TiSe₂Br₂ (C2/m) was studied in PET-OMAD-S+D3(BJ) (machine-learned potential), where its arithmetic mean of the Voigt and Reuss shear moduli equals 21.74 GPa, its Hill-averaged Young's modulus equals 53.39 GPa and its Poisson's ratio (Voigt–Reuss–Hill average) equals 0.228.
Within SevenNet-l3i5 (machine-learned potential), TiMo₃CN₃ (Pm-3m) is found to have an arithmetic mean of the Voigt and Reuss shear moduli of 39.80 GPa, a Hill-averaged Young's modulus of 113.5 GPa, an elastic constant C11 of 482.2 GPa, an elastic constant C12 of 140.3 GPa, an elastic constant C44 of 5.02 GPa and a Poisson's ratio (Voigt–Reuss–Hill average) of 0.426.
Hg₅SSe₃Te (Imm2) was studied in PBEsol, where its arithmetic mean of the Voigt and Reuss shear moduli equals 13.61 GPa, its Hill-averaged Young's modulus equals 37.47 GPa, its Poisson's ratio (Voigt–Reuss–Hill average) equals 0.377, its longitudinal sound velocity v_l (polycrystalline) equals 2.941 km s⁻¹, its speed of sound (shear waves, polycrystal) equals 1.307 km s⁻¹ and its Debye temperature (elastic) equals 142.6 K.
Cu₅Pb (R32) was studied in SevenNet-0 (machine-learned potential), where its arithmetic mean of the Voigt and Reuss shear moduli equals 17.67 GPa, its Hill-averaged Young's modulus equals 50.17 GPa, its elastic constant C11 equals 120.5 GPa, its elastic constant C12 equals 97.57 GPa, its elastic constant C13 equals 88.27 GPa and its elastic constant C33 equals 150.3 GPa.
NaLaZr2O6 (Pmn21) was studied in MACE-MPA-0 (machine-learned potential), where its arithmetic mean of the Voigt and Reuss shear moduli equals 69.17 GPa, its Hill-averaged Young's modulus equals 177.7 GPa, its energy relative to the R3 phase equals -15.51 meV per atom, its Poisson's ratio (Voigt–Reuss–Hill average) equals 0.285, its longitudinal sound velocity v_l (polycrystalline) equals 6.598 km s⁻¹ and its speed of sound (shear waves, polycrystal) equals 3.620 km s⁻¹.
Within PET-OMat-S (machine-learned potential), ordered Hg₀.₅Zn₀.₅Se (P6₃mc) is found to have an arithmetic mean of the Voigt and Reuss shear moduli of 18.90 GPa, a Hill-averaged Young's modulus of 50.00 GPa, an elastic constant C11 of 70.46 GPa, an elastic constant C12 of 36.00 GPa, an elastic constant C13 of 30.74 GPa and an elastic constant C33 of 88.07 GPa.
ZnHg4Se5 (I-4) was studied in PBEsol, where its arithmetic mean of the Voigt and Reuss shear moduli equals 16.54 GPa, its Hill-averaged Young's modulus equals 45.00 GPa, its elastic constant C11 equals 71.30 GPa, its elastic constant C12 equals 42.10 GPa, its elastic constant C13 equals 47.79 GPa and its elastic constant C33 equals 66.35 GPa.
Within MACE-MPA-0 (machine-learned potential), Ti₄Ni₃Pt₃ (Amm2) (superlattice period 1 + 1) is found to have an arithmetic mean of the Voigt and Reuss shear moduli of 51.13 GPa, a Hill-averaged Young's modulus of 137.8 GPa, a max. Γ phonon freq. (computed cell) of 236.3 cm⁻¹, a Poisson's ratio (Voigt–Reuss–Hill average) of 0.347, a longitudinal sound velocity v_l (polycrystalline) of 4.477 km s⁻¹ and a speed of sound (shear waves, polycrystal) of 2.166 km s⁻¹.
Within MACE-MPA-0 (machine-learned potential), Zn₂GaMg (Pmma) is found to have an arithmetic mean of the Voigt and Reuss shear moduli of 10.11 GPa, a Hill-averaged Young's modulus of 28.52 GPa, a Poisson's ratio (Voigt–Reuss–Hill average) of 0.411, a longitudinal sound velocity v_l (polycrystalline) of 3.513 km s⁻¹, a speed of sound (shear waves, polycrystal) of 1.366 km s⁻¹ and a Debye temperature (elastic) of 178.5 K.
SrInB₂O₆ (R-3) was studied in MACE-MPA-0 (machine-learned potential), where its arithmetic mean of the Voigt and Reuss shear moduli equals 28.52 GPa, its Hill-averaged Young's modulus equals 77.24 GPa, its elastic constant C11 equals 159.6 GPa, its elastic constant C12 equals 77.98 GPa, its elastic constant C13 equals 63.73 GPa and its elastic constant C33 equals 97.57 GPa.
Within PET-OMat-S (machine-learned potential), InGa2BSb4 (R3m) is found to have an arithmetic mean of the Voigt and Reuss shear moduli of 23.79 GPa, a Hill-averaged Young's modulus of 61.26 GPa, an elastic constant C11 of 78.40 GPa, an elastic constant C12 of 30.10 GPa, an elastic constant C13 of 28.68 GPa and an elastic constant C33 of 103.6 GPa.
B₂NP (R3m) was studied in PBEsol, where its arithmetic mean of the Voigt and Reuss shear moduli equals 177.5 GPa, its Hill-averaged Young's modulus equals 420.9 GPa, its elastic constant C11 equals 426.3 GPa, its elastic constant C12 equals 110.2 GPa, its elastic constant C13 equals 86.42 GPa and its elastic constant C33 equals 606.0 GPa.